formula  space group  case  method  remark  result
Fe0.5Ni0.5CO3  R-3c  random mixed crystal  r2SCAN+U  -  alloy mixing energy E_mix 2.1 meV per atom; solid-solution interaction parameter W 0.042 eV per shared site; net spin magnetic moment per atom 0.00 μ_B/atom; ρ_calc 4.15 g cm⁻³; volume expansion relative to Vegard's rule 0.0 %
CaTi(PO4)2  C2/c  -  r²SCAN  -  E above hull 5 meV per atom; cohesive energy E_c 5.95 eV atom⁻¹; ρ_calc 3.17 g cm⁻³
Sr2SnS4  Ama2  -  r2SCAN+rVV10  -  net spin moment 0.0 μ_B/atom
MgSi  Cmcm  -  r²SCAN  -  ρ_calc 2.34 g cm⁻³; energy above the convex hull of competing phases 144 meV per atom; cohesive energy E_c 3.20 eV atom⁻¹; DOS at E_F 0.31 per eV per atom
HfRh2Fe  P4/mmm  -  LDA  not the ground state; doubtful: it relaxed to a cell whose proportions differ from the given one's by over 8%  mean atomic volume 14 A^3/atom
CrCo2Pt9  P4/mmm  -  r²SCAN  -  maximum integrated spin magnetization within an atomic sphere 3.18 Bohr magnetons
YScSb  I4/mmm  -  r2SCAN+rVV10  -  minimum Sc–Sb interatomic distance 3.05 angstrom; minimum Y–Sb interatomic distance 3.15 angstrom
RbTlSbF5  Cmcm  -  r²SCAN  -  band gap E_g neglecting spin-orbit coupling (r2SCAN) 4.64 eV
CsAgOsBr6  P312  189Os nuclear gamma resonance (NGR) spectrum  r2SCAN+rVV10  -  Os isomer shift relative to a ¹⁸⁹Ir source 1.18 mm/s
Mn5SiB2  I4/mcm  -  r²SCAN  -  average linear thermal expansion coefficient at 300 K 10.9 10⁻⁶/K; mean coefficient of linear thermal expansion from 300 to 1000 K 12.6 10⁻⁶/K; direction-averaged linear thermal expansivity at 300 K from a full quasi-harmonic calculation 11.6 10⁻⁶/K; electronic thermal expansion coefficient α_el 0.1 10⁻⁶/K; mode-averaged Grüneisen parameter ⟨γ⟩ at T = 300 K 1.47; rate of pressure rise with temperature at constant volume at 300 K 4.8 MPa/K
Zr3C2(0001) slab  R-3m  -  the study of adsorption in HSE06 (starting from r2SCAN's structures)  -  H adsorption energy (HSE06) -1.33 eV; Cl adsorption energy (HSE06) -3.00 eV; ΔΔE_ads(H − Cl) from HSE06 hybrid DFT 1.67 eV
AsHSe2  P-1  -  r2SCAN+rVV10 shifted to the HSE06 gap  -  computed absorption edge offset above E_g 0.13 eV; direct absorption edge (α = 10 μm⁻¹) 0.84 eV; direct contribution to the absorption coefficient at 589 nm 27 per μm; ideal solar conversion efficiency of a 0.5 micron thick PV cell without phonon-assisted absorption 7.8 %